Simulation summary

We ran DFT-r2SCAN on LaCu2P2 (I4/mmm) and found that its cell volume (10 atoms) is 170.6 Å³. When Ga2Al2As3Sb (C2) is calculated with HISS, the cell volume is 383.7 Å³ and the number of formula units Z is 2.